MgSnS2 (magnesium tin sulfide) (P6_3mc, no. 186); r²SCAN+rVV10; cell volume V: 199.0 Å³; number of atoms in the cell: 8; volume per atom: 24.87 Å³
Ca-Y-Pd-In compound CaYPd4In2 (P-6m2, no. 187); MACE-MPA-0 (machine-learned potential); unit cell volume: 169.9 Å³; number of atoms in the cell: 8
PbMn2O3(CO3) (P1, no. 1); r²SCAN+rVV10; volume of the unit cell: 241.8 Å³; number of formula units Z: 2
NbV5C4 (P4/m); r2SCAN; unit-cell volume (10 atoms): 97.97 Å³